Computed values

| formula | symmetry | method | calculated E_g (one spin channel) [eV] |
|---|---|---|---|
| Cu6LuO8 | Fm-3m, No. 225 | HSE06 | 2.55 |
| F12PbRb6 | R-3, No. 148 | HSE06 | 5.49 |
| BaFe8O24Sr7 | Pm-3m, No. 221 | HSE06 | 1.86 |
| Ge2NSSr6 | P21/c, No. 14 | HSE06 | 1.47 |